## TaZrCN (P6₃mc)
PBEsol results
wavenumber of the lowest-lying optical phonon at the Brillouin zone centre (negative if imaginary): 76.84 1/cm
basal-plane ρ_e-ph at room temperature: 21.49 uOhm cm
ρ_ph(300 K) along c: 62.44 uOhm cm
λ: 0.460
electron mean free path at room temperature: 7.464 nm

## ScPdP (P6̄2m)
r2SCAN results
formation enthalpy: -1.32 eV per atom

## YInBi₂ (P4/mmm)
PET-OMat-S (machine-learned potential) results
volume: 30.1 Å3/atom

## LaPt₃Ga₄ (P4/mmm)
r2SCAN results
real part ε_1 of the complex permittivity for 633 nm light: -11
optical dielectric constant (imaginary part, 633 nm): 9.2

## LaFeN₂ (P3₁21), temp. 600 K
r2SCAN results
κ_ph ∥ a: 3.5 W m⁻¹ K⁻¹
lattice contribution to the b-axis thermal conductivity: 3.5 W m⁻¹ K⁻¹
κ_lat (c axis): 4.3 W m⁻¹ K⁻¹

## RbAgIBr₆ (Imm2)
r²SCAN+rVV10 results
4p-projected electron count per Rb site in the occupied bands: 6.0
mean energy of the filled rubidium 4p states measured from the valence band edge: -9.63 eV
4d-projected electron count per Ag site in the occupied bands: 9.6
mean energy of the filled silver 4d states measured from the valence band edge: -3.69 eV
5p-projected electron count per I site in the occupied bands: 4.2
4p-projected electron count per Br site in the occupied bands: 5.4

## Ti₃GaC (P4/mbm)
mBEEF results
N(E) within ~0.2 eV of E_F: 0.582 states/eV per atom

## MnPd₁₁ (Immm)
r2SCAN results
Mn magnetic moment: 4.18 μ_B

## Zr₂V₃Fe (P6₃/mmc)
r2SCAN results
formation enthalpy: -0.05 eV per atom

## Sr₄Au₃Zn (Pmm2)
r2SCAN results
mean atoms-in-molecules (AIM) basin volume for Sr: 22.1 Å^3
mean atoms-in-molecules (AIM) basin volume for Au: 39.1 Å^3
mean atoms-in-molecules (AIM) basin volume for Zn: 33.4 Å^3

## Na₂SrGeCl₆ (R3)
HSE06 results
calculated band gap: 5.11 eV

## orthoferrite TbFeO₃
r²SCAN+U results
one-dimensional r.m.s. amplitude of vibration of terbium atoms at 298 K: 0.067 angstrom
one-dimensional r.m.s. amplitude of vibration of iron atoms at 298 K: 0.062 angstrom
one-dimensional r.m.s. amplitude of vibration of oxygen atoms at 298 K: 0.075 angstrom